First-principles data

Rb6ZnTe4 [P63mc] by r²SCAN+rVV10 (remark: without LO-TO splitting) → ω_max(Γ) 142 cm⁻¹